DFT results

AlNbNi (space group Imma) was studied in r2SCAN, where its cell volume V (Z = 4) equals 167.9 Å³.